Computed values

1. Ba₆Sb₂AsBr₃ in C2/m: r2SCAN+rVV10 cell volume (Z = 2) 971.3 Å³
2. Sn₅Ge₄ in C2/m: DFT-r2SCAN conventional cell volume (108 atoms) 3188 Å³
3. PrPtSn in Pnma: DFT-r2SCAN volume of the conventional unit cell 282.8 Å³, number of formula units Z 4
4. GaAlN₂ in P3m1: PET-MAD-S 1.6 (machine-learned potential) volume of the unit cell 130.8 Å³, number of atoms in the cell 12
5. stannite Cu2ZnSiTe4 in I-42m: r2SCANh conventional cell volume (16 atoms) 424.5 Å³
6. cobaltomenite (CoSeO₃·2H₂O): r2SCAN+U cell volume 428.1 Å³, number of formula units Z 4
7. Y₄H₁₁F in Cm: DFT-r2SCAN cell volume V 314.0 Å³, number of atoms in the cell 32, volume per atom 9.812 Å³
8. Li₃HSe in P6₃/mmc: r2SCAN+rVV10 unit-cell volume (Z = 2) 121.7 Å³
9. VCu₃ in P6₃/mmc: SOGGA11 (remark: not the ground state) cell volume V (Z = 2) 107.7 Å³
10. Li₂MoO₃(TeO₃) in P2₁/c: rVV10 volume of the unit cell 497.6 Å³, number of atoms in the cell 40
11. Ca₅MgGa₆ in Immm: DFT-r2SCAN unit cell volume 556.1 Å³, number of atoms in the cell 24, volume per atom 23.17 Å³
12. B4PAsBiSb in Pm: DFT-PBEsol cell volume 251.6 Å³, number of atoms in the cell 16, volume per atom 15.72 Å³
13. SbSeI in Pnma: DFT-r2SCAN cell volume V (Z = 4) 408.6 Å³, volume per atom 34.05 Å³
14. NaMnAsO₄ in Pnma: r2SCAN+U volume of the conventional unit cell (28 atoms) 357.6 Å³
15. Hf₂PSe₂ in C2/m: r2SCAN+D3(BJ) cell volume 216.9 Å³, number of formula units Z 2
16. MoWB in P4/mbm: DFT-r2SCAN unit cell volume 146.5 Å³, number of atoms in the cell 12
17. LaScO3 in P63/mmc: DFT-PBEsol unit cell volume 147.8 Å³, number of atoms in the cell 10, volume per atom 14.78 Å³
18. Ni₄Hf₄Ge₇ in I4/mmm: DFT-PBE cell volume V (Z = 4) 921.6 Å³
19. chalcopyrite CuAlS₂: PBEsol+U cell volume 290.0 Å³, number of atoms in the cell 16
20. C₁₂H₁₂Cl₄N₂Pt in P1̄: r2SCAN+rVV10 conventional cell volume (Z = 1) 350.3 Å³
21. ZrSi in Cmmm: DFT-PBEsol unit cell volume 70.37 Å³, number of formula units Z 2
22. HfZrSiGeO₈ in I4̄m2: DFT-HSE06 volume of the unit cell 268.4 Å³, number of atoms in the cell 24, volume per atom 11.18 Å³
23. TiMo₂Pt in F4̄3m: MACE-MPA-0 (machine-learned potential) unit cell volume 250.0 Å³, number of atoms in the cell 16
24. Li₄SeS₃ in P3m1: DFT-r2SCAN unit cell volume 135.9 Å³, number of formula units Z 1
25. TaMoCN in R3m: DFT-PBEsol unit-cell volume (hexagonal axes) 127.5 Å³, number of atoms in the cell 12, volume per atom 10.63 Å³
26. SrSnHfTiO₆ in F4̄3m: MACE-MPA-0 (machine-learned potential) cell volume 529.1 Å³, number of formula units Z 4
27. Bi₃GeSe₆ in R3: rev-vdW-DF2 volume of the unit cell (hexagonal axes, 30 atoms) 880.8 Å³, volume per atom 29.36 Å³
28. CoNiAl₂ in P2/m: DFT-PBE unit cell volume (Z = 1) 49.97 Å³
29. Li₃MnNbO₅ in P1̄: r2SCAN+U unit cell volume 197.0 Å³, number of formula units Z 2
30. Hf4NiPd7Zn4 in P-43m: r2SCAN+rVV10 volume of the conventional unit cell (16 atoms) 249.0 Å³
31. LaY₂Pd in Pnma: DFT-r2SCAN conventional cell volume (Z = 4) 478.9 Å³
32. SnSi₇C₈ in Pm: PET-OMAD-S (machine-learned potential) cell volume V 175.8 Å³, number of atoms in the cell 16, volume per atom 10.99 Å³